Simulation summary

Sr4Y3F17 (P1) | r2SCAN | E_form: -4.39 eV/atom
orthorhombic Pb2TiO4 (Pnma) | r2SCAN | crystallographic density Dx: 7.02 g/cm³